Computed values

Calculations on LiCu₂O₃ (Pmmn, no. 59) with DFT (r2SCAN) yield a density of 5.22 g/cm³, an energy above competing phases of 28 meV/atom, a cohesive energy of 4.06 eV/atom and a states at Fermi level of 0.29 per eV per atom.
Experiment gives LaPd3 (Pm-3m) a = 4.233 Å (ordered Cu3Au type). Calculations on AuCu3-type LaPd₃ with DFT-PBEsol yield a density of 10.64 g/cm³, a mean distance to the nearest neighbour of 2.935 Å, a lattice constant a of 4.151 Å and a mean distance from the La site to its 12 nearest neighbours of 2.935 Å.
With DFT (r2SCAN), we obtain for KBiIn₂O₆ (C2/m, no. 12) a density of 5.28 g/cm³, an energy above competing phases of 56 meV/atom and a cohesive energy of 4.01 eV/atom.
With DFT (r2SCAN), we obtain for Mg₂Ir₅GaB₂ (P4/mbm, no. 127) a density of 14.15 g/cm³, an energy above competing phases of -88 meV/atom, a cohesive energy of 6.01 eV/atom and a states at Fermi level of 0.22 per eV per atom.
Experiment gives Ga2S3 (Cc) a cohesive energy of 3.92 eV per atom (heats of formation). Experiment gives Ga2S3 (α) a density of 3.65 g/cm³. Calculations on Ga₂S₃ (gallium(III) sulfide) (C2/m, no. 12) (spin polarization neglected) with r²SCAN+rVV10 yield a density of 3.40 g/cm³ and a cohesive energy of 3.80 eV/atom.
Calculations on Mn₂TlAsS (I4mm, no. 107) with DFT (r2SCAN) yield a density of 6.05 g/cm³, an energy above competing phases of 9 meV/atom and a cohesive energy of 3.49 eV/atom.
Calculations on TlAuS₂ (C2/c, no. 15) with DFT (r2SCAN) yield a density of 6.81 g/cm³, an energy above competing phases of 63 meV/atom and a cohesive energy of 3.03 eV/atom.
With DFT (r2SCAN), we obtain for PbCdOCl₂ (P2₁/c, no. 14) a density of 5.88 g/cm³, an energy above competing phases of 1 meV/atom and a cohesive energy of 3.25 eV/atom.
Calculations on Ni₄O₅ (C2/m, no. 12) with PBE+U yield a density of 5.53 g/cm³ and a states at Fermi level of 0.30 per eV per atom.
With DFT (r2SCAN), we obtain for Re₂FeSi (Fm3̄m, no. 225) a density of 14.56 g/cm³, a cohesive energy of 6.20 eV/atom and a states at Fermi level of 0.585 per eV per atom.
With DFT (r2SCAN), we obtain for RbBr₃ (rubidium tribromide) (R3̄m, no. 166) a density of 3.83 g/cm³, an energy above competing phases of 35 meV/atom and a cohesive energy of 2.21 eV/atom.
Calculations on H₂Cl₂O₅ (P1, no. 1) with r²SCAN+D4 yield a density of 2.06 g/cm³.